DFT results

| formula | space group | theory | energy of formation [eV/atom] |
|---|---|---|---|
| Na2BiAuO4 | P-1 | r²SCAN | -1.16 |